With DFT-r2SCAN, we obtain for Ge1 S1 Y1 in P4/nmm a unit cell volume (6 atoms) of 125.5 Å³.

With DFT-r2SCAN, we obtain for YScMo2 in P4mm a unit cell volume (4 atoms) of 84.76 Å³.